First-principles data

We ran r2SCAN+rVV10 on Y4IrTe2Se (P2/m) and found that its states at the Fermi level per eV per atom of its element (Y 4d) is 0.77, its states at the Fermi level per eV per atom of its element (Ir 5d) is 0.15, its states at the Fermi level per eV per atom of its element (Te 5s) is 0.010, its states at the Fermi level per eV per atom of its element (Te 5p) is 0.091 and its states at the Fermi level per eV per atom of its element (Se 4p) is 0.067.

We ran r2SCAN on ordered Hf0.5Ti0.5SiO4 (C222) (remark: doubtful: two programs disagree under PBEsol) and found that its mean lattice thermal conductivity at 300 K is 6.333 W/(m K) and its mean lattice thermal conductivity at 300 K with a single isotope of each element is 6.344 W/(m K).

When CoGa2TeO8 (Cmmm) is calculated with r2SCAN+U, the mean spins with what they induce (Co) is 1 μB.

We ran r2SCAN on the Ni2Pd3(1 0 3) surface (P4/mmm) and found that its surface energy is 1.74 J/m2.

When Rb2Li14Pb3O14 (Immm) is calculated with r2SCAN, the energy above hull is 0.0 meV/atom, the cohesive energy is 3.94 eV/atom, the density is 4.98 g/cm³ and the formation energy with spin-orbit coupling is -1.742 eV/atom.

We ran r2SCAN+U+rVV10 on Na6CoBr8 (R-3m) and found that its formation energy is -1.56 eV/atom.

We ran r2SCAN on ordered CuS0.25Se0.25Te0.5 (P3m1) (+3% equibiaxial strain in (10-10), other strain components zero) (remark: without LO-TO splitting) and found that its highest zone-center phonon frequency is 247 cm-1.

When K3BiS3 (P2_13) is calculated with r2SCAN+rVV10 shifted to the HSE06 gap, the refractive index at long wavelengths is 2.12, the electronic permittivity is 4.49, the refractive index at 589 nm is 2.25, the Abbe number is 10, the onset of direct absorption at 1 per μm is 3.42 eV and the theoretical onset above band gap is 0.00 eV.